Computed values

With r²SCAN+U, we obtain for Ba2CeTaO6 (C2/m) an elastic constant (C44) of 30.4 GPa, an elastic constant (C55) of 69.0 GPa, an elastic constant (C66) of 31.4 GPa, an elastic constant (C15) of 7.6 GPa, an elastic constant (C25) of -16.4 GPa and an elastic constant (C35) of -12.1 GPa.